Calculated properties

## barium neodymium gallium oxide (BaNdGaO₄) (P2₁2₁2₁), gallium on the neodymium site (Ga_Nd)
DD-RSH-CAM results
remark: 4f levels left out
E(+/0) - E_VBM: 1.71 eV
E_CBM - E(+/0): 5.04 eV
E(0/-) - E_VBM: 4.45 eV
E_CBM - E(0/-): 2.29 eV
E(-/2-) - E_VBM: 4.48 eV
E_CBM - E(-/2-): 2.27 eV

## rutile GeO₂, germanium self-interstitial (Geᵢ)
r2SCAN with HSE06 band edges results
remark: further charges may be stable
E(4+/2+) - E_VBM: 2.39 eV
E_CBM - E(4+/2+): 1.35 eV
E(2+/+) - E_VBM: 3.65 eV
E_CBM - E(2+/+): 0.09 eV
E(+/0) - E_VBM: 3.71 eV
E_CBM - E(+/0): 0.02 eV

## KP₃Si₂ (C2/c), carbon atom occupying a phosphorus lattice site (C_P), Wyck. 8f, x/a = 0.15, y/b = 0.32, z/c = 0.82
HSE06 results
remark: further charges may be stable
E(0/-) - E_VBM: 0.69 eV
E_CBM - E(0/-): 0.99 eV

## Al₂GeN₄Zn (I4̄2m), nitrogen monovacancy (V_N)
HSE06 results
E(0/-) - E_VBM: 3.89 eV
E_CBM - E(0/-): 0.33 eV

## IrPTe (Pbca), tellurium monovacancy (V_Te)
HSE06 results
E(2+/+) - E_VBM: 0.50 eV
E_CBM - E(2+/+): 1.03 eV
E(+/0) - E_VBM: 0.79 eV
E_CBM - E(+/0): 0.74 eV
E(0/-) - E_VBM: 0.93 eV
E_CBM - E(0/-): 0.60 eV

## pseudowollastonite-type BaGeO₃, germanium self-interstitial (Geᵢ)
r2SCAN with HSE06 band edges results
remark: further charges may be stable
E(4+/2+) - E_VBM: 1.34 eV
E_CBM - E(4+/2+): 4.07 eV
E(2+/+) - E_VBM: 3.89 eV
E_CBM - E(2+/+): 1.53 eV
E(+/0) - E_VBM: 3.95 eV
E_CBM - E(+/0): 1.47 eV

## As₂O₆Sr (P3̄1m), chlorine atom occupying an oxygen lattice site (Cl_O)
DD-RSH-CAM results
remark: further charges may be stable
E(+/-) - E_VBM: 5.93 eV
E_CBM - E(+/-): 1.67 eV

## As₃Be₂PSi₂ (C2), silicon monovacancy (V_Si)
r2SCAN with HSE06 band edges results
remark: further charges may be stable
E(+/0) - E_VBM: 0.62 eV
E_CBM - E(+/0): 0.98 eV
E(0/2-) - E_VBM: 1.42 eV
E_CBM - E(0/2-): 0.19 eV

## Mg₃Se₂Te (Cc), fluorine atom occupying a tellurium lattice site (F_Te)
DD-RSH-CAM results
E(+/0) - E_VBM: 3.11 eV
E_CBM - E(+/0): 0.93 eV
E(0/-) - E_VBM: 3.15 eV
E_CBM - E(0/-): 0.89 eV

## sulvanite-type Cu₃Te₄V, molybdenum atom occupying a vanadium lattice site (Mo_V)
r2SCAN+rVV10 with HSE06 band edges results
remark: further charges may be stable
E(+/0) - E_VBM: 0.78 eV
E_CBM - E(+/0): 0.32 eV
E(0/-) - E_VBM: 0.93 eV
E_CBM - E(0/-): 0.16 eV

## scandium tungsten nitride (ScWN₃) (R3c), manganese atom occupying a scandium lattice site (Mn_Sc)
r2SCAN with HSE06 band edges results
E(+/-) - E_VBM: 1.66 eV
E_CBM - E(+/-): 0.78 eV

## ekanite (Ca₂O₂₀Si₈Th), lithium atom occupying a calcium lattice site (Li_Ca)
r2SCAN with HSE06 band edges results
remark: further charges may be stable
E(0/-) - E_VBM: 2.08 eV
E_CBM - E(0/-): 4.71 eV

## GeMgTe₂ (R3̄m), lithium atom occupying a magnesium lattice site (Li_Mg)
DD-RSH-CAM results
E(0/-) - E_VBM: 0.00 eV
E_CBM - E(0/-): 0.51 eV

## wurtz-stannite Cu₂S₄SiZn, hydrogen interstitial defect (Hᵢ)
r2SCAN with HSE06 band edges results
E(+/-) - E_VBM: 1.13 eV
E_CBM - E(+/-): 1.54 eV

## barium palladium sulfide (BaPd₂S₄) (P2₁/m), bromine atom occupying a sulfur lattice site (Br_S), Wyckoff 2e, x = 0.8, y = 0.25, z = 0.51
DD-RSH-CAM results
E(+/0) - E_VBM: 0.76 eV
E_CBM - E(+/0): 1.29 eV
E(0/-) - E_VBM: 1.45 eV
E_CBM - E(0/-): 0.60 eV

## MgAl2S4 (Pnma), Al on S's site, site 4c at 0.07 0.25 0.77
r2SCAN with HSE06 band edges results
remark: further charges may be stable
E(0/-) - E_VBM: 3.27 eV
E_CBM - E(0/-): 0.79 eV
E(-/2-) - E_VBM: 3.61 eV
E_CBM - E(-/2-): 0.45 eV
E(2-/3-) - E_VBM: 3.83 eV
E_CBM - E(2-/3-): 0.23 eV

## lithium indium selenide (LiInSe₂) (Pna2₁), indium on the lithium site (In_Li)
HSE06 results
remark: further charges may be stable
E(2+/+) - E_VBM: 2.00 eV
E_CBM - E(2+/+): 0.65 eV
E(+/0) - E_VBM: 2.04 eV
E_CBM - E(+/0): 0.61 eV

## CdZnO2 (Pna21), N on O's site, site 4a at 0.1 0.14 0.41
HSE06 results
E(+/0) - E_VBM: 0.27 eV
E_CBM - E(+/0): 1.33 eV
E(0/-) - E_VBM: 1.32 eV
E_CBM - E(0/-): 0.28 eV

## Mg2TiO4 (P4122), interstitial Mg
r2SCAN with HSE06 band edges results
remark: further charges may be stable
E(2+/+) - E_VBM: 4.00 eV
E_CBM - E(2+/+): 1.24 eV

## AsCdP (I2₁2₁2₁), sulfur atom occupying a phosphorus lattice site (S_P)
HSE06 results
E(+/0) - E_VBM: 1.13 eV
E_CBM - E(+/0): 0.01 eV

## potassium hafnium hydride (K₂HfH₆) (P6̄2m), hydrogen self-interstitial (Hᵢ)
HSE06 results
E(+/-) - E_VBM: 2.92 eV
E_CBM - E(+/-): 1.97 eV

## amorphous SiO₂, bromine atom occupying an oxygen site (Br_O), avg. over sites
r2SCAN results
remark: the same calculation in HSE06 failed its lab check; a learned potential made the glass
E(+/0) - E_VBM: 4.10 eV
E(0/-) - E_VBM: 4.31 eV
E(+/-) - E_VBM: 4.21 eV

## mercury cadmium chloride (HgCd₃Cl₈) (R3̄m), mercury monovacancy (V_Hg)
r2SCAN+rVV10 with HSE06 band edges results
remark: further charges may be stable
E(+/0) - E_VBM: 0.54 eV
E_CBM - E(+/0): 3.23 eV
E(0/2-) - E_VBM: 1.32 eV
E_CBM - E(0/2-): 2.46 eV

## cesium copper sulfide (CsCuS₄) (P2₁2₁2₁), chlorine atom occupying a sulfur lattice site (Cl_S), at (0.18, 0.9, 0.1), Wyckoff 4a
DD-RSH-CAM results
E(+/0) - E_VBM: 0.70 eV
E_CBM - E(+/0): 2.96 eV
E(0/-) - E_VBM: 2.05 eV
E_CBM - E(0/-): 1.60 eV

## Ag₂Ga₂SSe₃ (C2), fluorine atom occupying a selenium lattice site (F_Se), at (0, 0.72, 0), Wyckoff 2a
HSE06 results
E(+/-) - E_VBM: 1.49 eV
E_CBM - E(+/-): 0.15 eV

## As₄Se₈Si (F4̄3m), arsenic monovacancy (V_As)
r2SCAN+rVV10 with HSE06 band edges results
remark: further charges may be stable
E(+/-) - E_VBM: 0.26 eV
E_CBM - E(+/-): 0.77 eV
E(-/2-) - E_VBM: 0.45 eV
E_CBM - E(-/2-): 0.58 eV
E(2-/3-) - E_VBM: 0.52 eV
E_CBM - E(2-/3-): 0.51 eV

## hafnium zirconium oxide (HfZrO₄) (Pc), complex formed by an aluminum atom occupying a zirconium lattice site and a fluorine atom occupying an oxygen lattice site (Al_Zr–F_O), ordered alloy
r2SCAN results
E(+/0) - E_VBM: 0.01 eV
E(0/-) - E_VBM: 4.55 eV
E(-/2-) - E_VBM: 4.65 eV

## As₂O₈SrZn₂ (P2₁/c), silicon atom occupying an arsenic lattice site (Si_As), Wyckoff 4e, x = 0.06, y = 0.08, z = 0.75
r2SCAN with HSE06 band edges results
remark: further charges may be stable
E(0/-) - E_VBM: 2.04 eV
E_CBM - E(0/-): 3.04 eV

## amorphous TiO₂, carbon atom occupying an oxygen site (C_O), avg. over sites
r2SCAN results
remark: the same calculation in HSE06 failed its lab check; a learned potential made the glass
E(2+/2-) - E_VBM: 2.58 eV

## Cs3ZnH5 (I4/mcm), Cu on Zn's site
HSE06 results
remark: further charges may be stable
E(+/-) - E_VBM: 1.45 eV
E_CBM - E(+/-): 2.26 eV

## lanthanum zinc titanium oxide (La₂ZnTiO₆) (P2₁/c), hydrogen interstitial defect (Hᵢ)
HSE06 results
E(+/0) - E_VBM: 3.80 eV
E_CBM - E(+/0): 0.89 eV
E(0/-) - E_VBM: 3.88 eV
E_CBM - E(0/-): 0.81 eV

## ZnAl2S4 (Fd-3m), interstitial H
DD-RSH-CAM results
E(+/-) - E_VBM: 2.63 eV
E_CBM - E(+/-): 1.23 eV